First-principles data

When Na<sub>2</sub>Zn<sub>2</sub>O<sub>3</sub> in P2<sub>1</sub>/c is calculated with r2SCAN with spin–orbit coupling, the r2SCAN+SOC band gap is 1.57 eV.

We ran r2SCAN with spin–orbit coupling on C<sub>2</sub>H<sub>4</sub>N<sub>12</sub> in P2<sub>1</sub>/c and found that its r2SCAN+SOC band gap is 2.11 eV.